r²SCAN predicts that KLuF4 (potassium lutetium tetrafluoride) [No. 51] has a total spin moment per formula unit of 0.00 μB.

r²SCAN predicts that Na3Pd3IrO8 [No. 12] has a net moment of 0.00 μB/formula unit.